Au6 Sn1 Y1 in C2/m, monoclinic / DFT-r2SCAN (remark: metallic, and in good metals electrons carry most of the heat) / bulk over shear modulus: 6.28 / longitudinal sound speed: 2.98 km/s / transverse sound speed: 1.08 km/s / mean sound speed: 1.22 km/s / Debye temperature: 136 K / minimum lattice thermal conductivity: 0.40 W/(m K)
Ba1 Cu1 Sb1 in I41md, tetragonal / r2SCAN+rVV10 / energy above hull: 40 meV/atom / cohesive energy: 3.85 eV/atom / density: 6.27 g/cm³ / formation energy with spin-orbit coupling: -0.798 eV/atom